Calculated properties

r2SCAN meta-GGA run on Ni6CuZn5 in Immm finished: L* = 80, CIE a* = 0.00, CIE b* = 12, CIELAB chroma = 12
r2SCAN shifted to the HSE06 gap run on Li6Sr3Ta2O11 in No. 51 finished: threshold energy for direct absorption of 1 per micrometer = 6.20 eV, calculated excess of the optical onset over the energy gap = 0.40 eV, threshold energy for direct absorption of 10 per micrometer = 6.48 eV, direct contribution to the absorption coefficient at 589 nm = 0.00 per μm, photovoltaic efficiency limit of a 0.5 μm film from direct optical transitions = 0.0 %
r2SCAN meta-GGA run on Mg2Co in No. 70 finished: Co 3d orbital occupancy per atom = 8.1, barycentre of the filled part of the Co 3d band referenced to the Fermi energy = -1.68 eV
r2SCAN meta-GGA run on Er2SiO4S in No. 64 (remark: 4f levels left out) finished: calculated minimum direct band gap = 3.23 eV
r2SCAN meta-GGA run on YbCuGa3 in No. 12 finished: imaginary part of the interband dielectric function at 0.5 eV = 97, imaginary part of the interband dielectric function at 0.75 eV = 73, imaginary part of the interband dielectric function at 1 eV = 33, imaginary part of the interband dielectric function at 1.25 eV = 20, imaginary part of the interband dielectric function at 1.5 eV = 16, imaginary part of the interband dielectric function at 2 eV = 22
r2SCAN meta-GGA run on Hf6CoAl2 in No. 189 finished: imaginary part of the interband dielectric function at 3 eV = 15, imaginary part of the interband dielectric function at 5 eV = 9.0
HSEsol run on SnGe5 in No. 44, +3% equibiaxial strain in (010) (remark: doubtful) finished: calculated VBM–CBM gap = 0.24 eV
r2SCAN meta-GGA run on SrCaW2O8 in No. 82 finished: calculated VBM–CBM gap = 4.76 eV
DFT (PBEsol) run on CdPbSb2 in I-42d finished: average volume per atom = 35.8 Å^3/atom
r2SCAN with HSE06 band edges run on Mg3Al14O24 in Cm, Al on Mg's site, site 2a at 0.17 0 0.42, in the growth that favours it most (remark: further charges may be stable) finished: formation energy (EF = Eg/2) = -1.45 eV
r2SCAN+rVV10 run on FrBaVSe4 in No. 11 finished: calculated minimum direct band gap = 1.42 eV, calculated band gap in the presence of spin-orbit coupling = 1.28 eV, calculated minimum direct band gap with spin-orbit coupling = 1.41 eV
r2SCAN+rVV10 run on AuSb2Xe2F12 in No. 2 finished: formation energy = -1.96 eV atom⁻¹
r2SCAN+rVV10 run on C7H4AgBrO3 in P21/c finished: electron effective mass along a = 2.1 m₀, effective mass of electrons along the crystallographic b axis = 6.1 m₀
r2SCAN meta-GGA run on HfZnIn in No. 194 finished: ρ0 × λ (∥ c) = 10.78 10⁻¹⁶ Ω m²
r2SCAN with HSE06 band edges run on Ca2Ti3O8 in C2/m, interstitial Ti (remark: further charges may be stable) finished: zero-phonon line (ZPL) for hole capture at q = +3 = 3.43 eV, relaxation energy for hole capture in charge state +3 = 0.97 eV, average phonon energy for hole capture in charge state +3 = 73 meV, lower bound on the HR factor for hole capture at charge +3 = 13.2, classical activation barrier to radiationless hole capture at a centre of charge +3 = 1.57 eV, Eem (radiative h⁺ capture, initial charge +3) = 2.46 eV
r2SCAN meta-GGA run on ScMn3Ni8 in No. 156 finished: partial DOS of Sc 3d states at EF per eV and Sc atom = 0.54, partial DOS of Mn 3d states at EF per eV and Mn atom = 0.34, partial DOS of Ni 3d states at EF per eV and Ni atom = 1.07
r2SCAN meta-GGA run on LaRu2Si2 in I4/mmm finished: ρ × λ (worst axis) = 24.7 ×10⁻¹⁶ Ω m²
r2SCAN meta-GGA run on DyBi2O4Br in P4/mmm, (001) surface, ending in half a plane of Br over Bi finished: surface formation energy = 0.36 J/m2
r2SCAN meta-GGA run on delafossite CuRhO2 in No. 166, for T = 300 K finished: κL along a in a single 100 nm grain = 35 W/mK, single-grain lattice thermal conductivity κl (b axis, 100 nm grain) = 35 W/mK, c-axis lattice thermal conductivity of a single 100 nm grain = 33 W/mK
r2SCAN meta-GGA run on BaNb4O5F in No. 123 finished: F 2p orbital occupancy per atom = 5.6, barycentre of the filled part of the F 2p band referenced to the Fermi energy = -8.52 eV
r2SCAN shifted to the HSE06 gap run on BaTaF7 in No. 14 finished: threshold energy for direct absorption of 1 per micrometer = 7.16 eV, calculated excess of the optical onset over the energy gap = 0.38 eV, threshold energy for direct absorption of 10 per micrometer = 8.63 eV, direct contribution to the absorption coefficient at 589 nm = 0.00 per μm, photovoltaic efficiency limit of a 0.5 μm film from direct optical transitions = 0.0 %
r2SCAN+rVV10 run on Fr2NaTlCl6 in No. 225 finished: energy above hull (E_hull) = 0.0 meV/atom, D_calc = 4.89 g/cc, E_form (SOC) = -1.800 eV atom⁻¹
PET-OMat-S (machine-learned potential) run on MoIr2Ga in P4/mmm finished: bulk modulus B0 = 252 GPa
HSE06 + SOC run on LiNbF6 in No. 148, n-type conduction (remark: The electrons are so heavy that they may hop rather than move in bands, which the calculation assumes) finished: (PF/τ)_max (300 K) = 4.9 ×10¹⁰ W/(m K² s), (PF/τ)_max (600 K) = 3.3 ×10¹⁰ W/(m K² s), (PF/τ)_max (900 K) = 2.4 ×10¹⁰ W/(m K² s)
r2SCAN + SOC run on SrTeS2 in No. 15, mobile holes (h⁺) (remark: The undoped crystal's own electrons and holes change the coefficient by 10 μV/K or more up to 10¹⁹ per cm³ at 900 K, and the second set's often at heavier doping and lower temperature too. Those values, of which some even have their sign reversed, hang on the gap, and on giving electrons and holes the same relaxation time. r2SCAN usually makes a gap too narrow. HSE06 gives these bands a gap of 1.45 eV) finished: Seebeck coefficient α for a doping density of 1e+18/cm³ at 300 K = 708 μV/K, Seebeck coefficient α for a doping density of 1e+19/cm³ at 300 K = 510 μV/K, Seebeck coefficient α for a doping density of 1e+20/cm³ at 300 K = 313 μV/K, Seebeck coefficient α for a doping density of 1e+21/cm³ at 300 K = 123 μV/K
HSE06 hybrid DFT run on HfO2, La migration by the vacancy mechanism, polar orthorhombic, on Hf's site, paired with a vacancy of Hf, charge -5 (remark: The r2SCAN search in 96 sites also met a path whose top is at only about 2.7 eV; this method missed its lab check) finished: energy barrier for diffusion within the (0 1 0) plane = 3.18 eV
r2SCAN meta-GGA run on Mg2NiIr3Ge4 in P-4m2 finished: mean Bader effective charge QB of Mg = 1.64 e, mean Bader effective charge QB of Ni = -0.09 e, mean Bader effective charge QB of Ir = -1.41 e, mean Bader effective charge QB of Ge = 0.26 e
r2SCAN meta-GGA run on Sr3CaPt2 in No. 12 finished: elastic stiffness C44 = 11.5 GPa, elastic stiffness C55 = 12.7 GPa, elastic stiffness C66 = 22.0 GPa, elastic stiffness C15 = 1.0 GPa, elastic stiffness C25 = -0.3 GPa, elastic stiffness C35 = 8.1 GPa
HSE06 hybrid DFT run on Si3N4 glass, I_N, site-averaged (remark: this method failed its lab check in oxides; a learned potential made the glass; the carrier often lies away from the defect) finished: (2+/1+) double donor level above the valence band = 1.73 eV, (2+/1+) double donor level below the conduction band = 2.48 eV, (1+/0) donor level above the valence band = 1.22 eV, (1+/0) donor level below the conduction band = 2.99 eV, (0/1-) acceptor level above the valence band = 2.86 eV, (0/1-) acceptor level below the conduction band = 1.35 eV
r2SCAN meta-GGA run on Ba2CuZn2P3 in No. 194 finished: me* (∥ ab) = 0.69 m₀, electron effective mass along the c axis = 0.71 m₀
r2SCAN meta-GGA run on Fe14ZnGe in No. 65 finished: Ge 4p orbital occupancy per atom = 3.5, barycentre of the filled part of the Ge 4p band referenced to the Fermi energy = -4.54 eV
r2SCAN meta-GGA run on TiAuZn6 in No. 123 finished: formation energy = -0.18 eV atom⁻¹